DFT-r2SCAN gives Sr2Ge3Si [Fmmm] an E_above_hull of 85 meV per atom, a cohesive energy Ec of 3.77 eV/atom, a D(EF) of 0.36 per eV per atom, an unenhanced Sommerfeld coefficient γ of 5.04 mJ/(mol K²) and a crystallographic density Dx of 4.61 g cm⁻³.
DFT-r2SCAN predicts that TiZrCS [P6_3mc] has an E_above_hull of 33 meV per atom, a cohesive energy Ec of 6.69 eV/atom, a D(EF) of 0.22 per eV per atom, an unenhanced Sommerfeld coefficient γ of 2.08 mJ/(mol K²) and a crystallographic density Dx of 5.43 g cm⁻³.
DFT-r2SCAN gives NaEuAg2In4 [Amm2] an E_above_hull of 17 meV per atom, a cohesive energy Ec of 2.65 eV/atom, a D(EF) of 0.42 per eV per atom, an unenhanced Sommerfeld coefficient γ of 7.92 mJ/(mol K²) and a crystallographic density Dx of 7.24 g cm⁻³.
DFT-r2SCAN predicts that Co2HfY2 [Immm] has an E_above_hull of 142 meV per atom, a cohesive energy Ec of 4.88 eV/atom, a D(EF) of 0.80 per eV per atom, an unenhanced Sommerfeld coefficient γ of 9.40 mJ/(mol K²), a crystallographic density Dx of 7.71 g cm⁻³ and a formation energy per atom including spin-orbit coupling of -0.076 eV/atom.
DFT-r2SCAN predicts that Pt12In3Bi [P4/mmm] has an E_above_hull of 15 meV per atom, a cohesive energy Ec of 5.20 eV/atom, a D(EF) of 0.53 per eV per atom, an unenhanced Sommerfeld coefficient γ of 20.0 mJ/(mol K²), a crystallographic density Dx of 18.2 g cm⁻³ and a formation energy per atom including spin-orbit coupling of -0.294 eV/atom.
DFT-r2SCAN gives Ni3BaAs2 [C2/m] an E_above_hull of 53 meV per atom, a cohesive energy Ec of 4.21 eV/atom, a D(EF) of 0.79 per eV per atom, an unenhanced Sommerfeld coefficient γ of 11.22 mJ/(mol K²) and a crystallographic density Dx of 7.14 g cm⁻³.
r2SCAN+rVV10 gives graphite (C) [P6_3/mmc] an E_above_hull of 0.0 meV per atom, a cohesive energy Ec of 7.71 eV/atom, a D(EF) of 0.004 per eV per atom, an unenhanced Sommerfeld coefficient γ of 0.009 mJ/(mol K²) and a crystallographic density Dx of 2.29 g cm⁻³. In the lab, it shows a cohesive energy of 716.67 kJ/mol (graphite, standard enthalpy of atomisation, not 0 K energy), a Sommerfeld coefficient of 0.0138 mJ/(mol K²) (graphite, single crystal, natural crystal, measured down to 0.4 K, low-temperature calorimetry) and a density of 3.52 g/cm³ (hexagonal diamond (lonsdaleite, 2H), theoretical density from lattice constants).
DFT-r2SCAN gives In5Rh2Mg4 [P2/m] an E_above_hull of 71 meV per atom, a cohesive energy Ec of 2.98 eV/atom, a D(EF) of 0.40 per eV per atom, an unenhanced Sommerfeld coefficient γ of 10.3 mJ/(mol K²) and a crystallographic density Dx of 6.40 g cm⁻³.
DFT-r2SCAN gives NiPt2Si [Fmmm] an E_above_hull of 72 meV per atom, a cohesive energy Ec of 5.68 eV/atom, a D(EF) of 0.26 per eV per atom, an unenhanced Sommerfeld coefficient γ of 2.44 mJ/(mol K²), a crystallographic density Dx of 14.9 g cm⁻³ and a formation energy per atom including spin-orbit coupling of -0.490 eV/atom.
DFT-r2SCAN gives Pd4As3Se5 [R3] an E_above_hull of 15 meV per atom, a cohesive energy Ec of 3.49 eV/atom, a D(EF) of 0.44 per eV per atom, an unenhanced Sommerfeld coefficient γ of 12.4 mJ/(mol K²) and a crystallographic density Dx of 7.40 g cm⁻³.
DFT-r2SCAN predicts that GaZn6AuBa2 [C2/m] has an E_above_hull of 99 meV per atom, a cohesive energy Ec of 2.21 eV/atom, a D(EF) of 0.40 per eV per atom, an unenhanced Sommerfeld coefficient γ of 9.3 mJ/(mol K²), a crystallographic density Dx of 6.81 g cm⁻³ and a formation energy per atom including spin-orbit coupling of -0.304 eV/atom.
DFT-r2SCAN predicts that Zn2Zr13 [P-1] has an E_above_hull of 47 meV per atom, a cohesive energy Ec of 5.17 eV/atom, a D(EF) of 0.84 per eV per atom, an unenhanced Sommerfeld coefficient γ of 29.6 mJ/(mol K²) and a crystallographic density Dx of 6.61 g cm⁻³.
DFT-r2SCAN gives TiAs2-type HfSb2 an E_above_hull of 0.0 meV per atom, a cohesive energy Ec of 4.29 eV/atom, a D(EF) of 0.16 per eV per atom, an unenhanced Sommerfeld coefficient γ of 1.17 mJ/(mol K²), a crystallographic density Dx of 9.61 g cm⁻³ and a formation energy per atom including spin-orbit coupling of -0.470 eV/atom.
DFT-r2SCAN gives Pt2Sc2GeSi3 [Cm] an E_above_hull of 124 meV per atom, a cohesive energy Ec of 5.49 eV/atom, a D(EF) of 0.25 per eV per atom, an unenhanced Sommerfeld coefficient γ of 4.72 mJ/(mol K²), a crystallographic density Dx of 8.09 g cm⁻³ and a formation energy per atom including spin-orbit coupling of -0.822 eV/atom.
DFT-r2SCAN gives GaZrSc2N [P4/mmm] an E_above_hull of 67 meV per atom, a cohesive energy Ec of 5.46 eV/atom, a D(EF) of 0.46 per eV per atom, an unenhanced Sommerfeld coefficient γ of 5.35 mJ/(mol K²) and a crystallographic density Dx of 5.22 g cm⁻³.
DFT-r2SCAN gives K2CuZnF6 [P4/mmm] an E_above_hull of 15 meV per atom, a cohesive energy Ec of 3.83 eV/atom, a D(EF) of 0.11 per eV per atom, an unenhanced Sommerfeld coefficient γ of 2.5 mJ/(mol K²) and a crystallographic density Dx of 4.08 g cm⁻³.
DFT-r2SCAN gives Al2Ga2Ce [I4/mmm] an E_above_hull of 0.0 meV per atom, a cohesive energy Ec of 3.88 eV/atom, a D(EF) of 0.54 per eV per atom, an unenhanced Sommerfeld coefficient γ of 6.35 mJ/(mol K²) and a crystallographic density Dx of 5.60 g cm⁻³. Experimentally, it has a Sommerfeld coefficient of 80 mJ/(mol K²).
DFT-r2SCAN gives AlCa2SrO [P4/mmm] an E_above_hull of 59 meV per atom, a cohesive energy Ec of 3.82 eV/atom, a D(EF) of 0.52 per eV per atom, an unenhanced Sommerfeld coefficient γ of 6.15 mJ/(mol K²) and a crystallographic density Dx of 2.89 g cm⁻³.
DFT-r2SCAN predicts that half-Heusler BiIrHf has an E_above_hull of 0.0 meV per atom, a cohesive energy Ec of 5.96 eV/atom, a D(EF) of 0.005 per eV per atom, an unenhanced Sommerfeld coefficient γ of 0.033 mJ/(mol K²), a crystallographic density Dx of 14.57 g cm⁻³ and a formation energy per atom including spin-orbit coupling of -0.649 eV/atom.
DFT-r2SCAN gives NbIn2 [P4/mmm] an E_above_hull of 37 meV per atom, a cohesive energy Ec of 3.84 eV/atom, a D(EF) of 0.33 per eV per atom, an unenhanced Sommerfeld coefficient γ of 2.34 mJ/(mol K²) and a crystallographic density Dx of 8.26 g cm⁻³.
DFT-r2SCAN predicts that GaInZr4 [P4/mcc] has an E_above_hull of 63 meV per atom, a cohesive energy Ec of 5.05 eV/atom, a D(EF) of 0.92 per eV per atom, an unenhanced Sommerfeld coefficient γ of 12.96 mJ/(mol K²) and a crystallographic density Dx of 7.01 g cm⁻³.
DFT-r2SCAN predicts that InNi5La12 [Immm] has an E_above_hull of 0.0 meV per atom, a cohesive energy Ec of 4.32 eV/atom, a D(EF) of 0.89 per eV per atom, an unenhanced Sommerfeld coefficient γ of 37.6 mJ/(mol K²) and a crystallographic density Dx of 6.59 g cm⁻³.
r2SCAN+U predicts that Ti4Cu3LaO12 [Im-3] has an E_above_hull of 30 meV per atom, a D(EF) of 0.30 per eV per atom, an unenhanced Sommerfeld coefficient γ of 14.0 mJ/(mol K²) and a crystallographic density Dx of 5.68 g cm⁻³.
DFT-r2SCAN gives AgCu4Y5 [P4/mmm] an E_above_hull of 19 meV per atom, a cohesive energy Ec of 4.14 eV/atom, a D(EF) of 0.54 per eV per atom, an unenhanced Sommerfeld coefficient γ of 12.8 mJ/(mol K²) and a crystallographic density Dx of 6.26 g cm⁻³.